First-principles data

| formula | symmetry | functional | remark | result |
|---|---|---|---|---|
| praseodymium titanium germanide (PrTiGe) | P4/nmm, no. 129 | r2SCAN+SOC | doubtful; other calculations of this phase find no net moment | total magnetic moment 3.92 μB per formula unit |
| silver nickel selenide (AgNi₂Se₃) | P3̄m1, no. 164 | r2SCAN meta-GGA | - | net magnetic moment 0.00 μB per formula unit |
| Mg2 O9 P2 V1 | I4cm, no. 108 | r2SCAN meta-GGA | another spin order may be lower | magnetic moment 0.99 μB per formula unit |
| intermetallic K₃Ir₉In₃Sn₈ | P6̄m2, no. 187 | r2SCAN+rVV10 | the magnetic order is undecided | total spin moment 0.55 μB per formula unit |
| barium bismuth niobium oxide (Ba₂BiNbO₆) | R3̄, no. 148 | r2SCAN meta-GGA | - | magnetic moment 0.00 μB/formula unit |
| lithium manganese arsenide (LiMn₂As₂) | I4/mmm, no. 139 | r2SCAN meta-GGA | - | total magnetic moment per formula unit 0.00 μB |
| Ba5 Mg2 O16 Si4 Sr1 | C2, no. 5 | r2SCAN meta-GGA | - | magnetic moment per formula unit 0.00 μB |
| MnPtPdNi | P2/m | r2SCAN+rVV10 | another spin order may be lower | total magnetic moment 5.36 μB/formula unit |
| sodium barium silver telluride (NaBa₃AgTe₃) | Pm3̄m, no. 221 | r2SCAN meta-GGA | - | total magnetic moment 0.00 μB per formula unit |
| copper nickel oxide (CuNiO₂) | C2/m, no. 12 | DFT-LDA | other calculations of this phase find no net moment | magnetic moment per formula unit 0.97 μB |
| A15 V₃Sb | Pm3̄n, no. 223 | DFT (PBEsol) | - | total spin moment 0.00 μB per formula unit |
| cesium potassium chromium fluoride (Cs₂KCrF₇) | P4/mbm, no. 127 | PBE+U | another spin order may be lower | total magnetic moment per formula unit 2.00 μB |
| indium tin oxide (In₃SnO₆) | R3, no. 146 | r2SCAN+rVV10 | - | net magnetisation 0.00 μB per formula unit |
| Lu1 P1 S1 Zn1 | P6₃mc, no. 186 | r2SCAN+rVV10 | - | total magnetic moment 0.00 μB/formula unit |
| lead rhenium fluoride (PbReF₆) | R3̄, no. 148 | HSE06 hybrid DFT | another spin order may be lower | total spin moment 3.00 μB/formula unit |
| C1 N1 Na1 | P6₃mc, no. 186 | DFT (PBE) | - | net magnetic moment 0.00 μB/formula unit |
| ThSe3 | P21/m | rev-vdW-DF2 | - | net moment 0.00 μB/formula unit |
| cesium nickel gold selenide (CsNi₂AuSe₄) | Cmmm, no. 65 | r2SCAN+rVV10 | - | net moment m per formula unit 0.00 Bohr magnetons |
| Ce1 Cs2 O8 P2 | P3̄m1, no. 164 | r2SCAN meta-GGA | - | net moment m per formula unit 0.00 Bohr magnetons |
| intermetallic TaPd₁₀Cu₄ | C2/m, no. 12 | r2SCAN meta-GGA | - | magnetic moment per formula unit 0.00 μB |
| Zr3Mn3Ge2Si | P-62m | r2SCAN meta-GGA | - | total magnetic moment per formula unit 8.16 μB |
| yttrium nickel fluoride (Y₂NiF₈) | C2/m, no. 12 | DFT-LDA | other calculations of this phase find no net moment | magnetic moment 2.00 μB/formula unit |
| intermetallic PtGaSn | F4̄3m, no. 216 | r2SCAN meta-GGA | - | net magnetisation 0.00 μB per formula unit |
| intermetallic Fe₆Ga₂Al | C2/m, no. 12 | r2SCAN meta-GGA | - | magnetic moment 15.16 μB per formula unit |
| Na3Cu2US6 | C2/m | r2SCAN meta-GGA | - | net magnetic moment 0.86 μB/formula unit |
| Mn2Fe2PdNi5 | Pmmm | PBEsol+SOC | another spin order may be lower | magnetic moment 14.21 μB/formula unit |
| MgTe | Pnnm | r2SCAN+rVV10 | - | magnetic moment 0.00 μB per formula unit |
| molybdenum vanadium sulfide (MoVS₄) | P6̄m2, no. 187 | rev-vdW-DF2 | - | magnetic moment 0.73 μB/formula unit |
| Sr2YFe2AlO7 | Ima2 | r2SCAN+U | - | total magnetic moment per formula unit 0.00 μB |
| Ag1 As1 Ba2 Li2 Te2 | P3̄m1, no. 164 | r2SCAN+rVV10 | - | magnetic moment 0.00 μB per formula unit |
| hafnium ruthenium nitride (Hf₂Ru₃N₅) | I4/mmm, no. 139 | r2SCAN meta-GGA | another spin order may be lower | net moment per formula unit 2.17 μB |
| intermetallic Ni₅Pd₃ | P4/mmm, no. 123 | r2SCAN meta-GGA | the magnetic order is undecided | magnetic moment per formula unit 4.50 μB |